First-principles data

We ran r²SCAN+rVV10 on TaV₄Sb₄ (space group I4/m) and found that its total spin moment is 0.00 μB per formula unit.

When cesium perrhenate (CsReO₄) (space group Pnma) is calculated with r2SCAN, the total spin moment is 0.00 μB/formula unit.